Formula & Space group & Theory & Result \\
\hline
lanthanum copper zinc germanide LaCuZnGe$_2$ & I$\bar{4}$m2 & r2SCAN+SOC & conventional cell volume (10 atoms) 188.1 Å³ \\
Al$_7$N$_2$P$_4$As & R3m & PET-OMat-S (machine-learned potential) & cell volume V (hexagonal axes, 42 atoms) 758.6 Å³ \\
tin sulfide SnS$_2$ & I$\bar{4}$2d & PBE & unit-cell volume 370.6 Å³; number of atoms in the cell 12 \\
calcium iridium oxide Ca$_2$IrO$_4$ & I4$_1$/acd & r2SCAN & cell volume V 706.2 Å³; number of atoms in the cell 56; volume per atom 12.61 Å³ \\
manganese zirconium sulfide Mn$_3$Zr$_3$S$_8$ & R$\bar{3}$m & r2SCAN & cell volume V (hexagonal axes) 883.7 Å³; number of atoms in the cell 42 \\
zirconium palladium phosphide ZrPd$_2$P$_2$ & P$\bar{3}$m1 & r2SCAN+rVV10 & conventional cell volume 82.01 Å³; number of atoms in the cell 5; volume per atom 16.40 Å³ \\
LaSbO$_4$ & I4$_1$/a & HSE06 & cell volume 343.2 Å³; number of formula units Z 4 \\
Fe2AuAs & P21/m & r2SCAN+rVV10 & unit cell volume 118.9 Å³; number of formula units Z 2; volume per atom 14.86 Å³ \\
Li$_2$Pd$_3$Cu$_2$ intermetallic & P$\bar{3}$m1 & r2SCAN & unit-cell volume (7 atoms) 93.17 Å³ \\
B2 ScRh & Pm$\bar{3}$m & r2SCAN0 & unit-cell volume 32.66 Å³; number of atoms in the cell 2 \\
C$_2$H$_3$ClCu$_2$N$_4$S & C2/c & r2SCAN+rVV10 & cell volume (Z = 8) 1318 Å³; volume per atom 12.67 Å³ \\
CoIr$_2$ intermetallic & Cmcm & r2SCAN & volume of the unit cell (Z = 4) 159.0 Å³ \\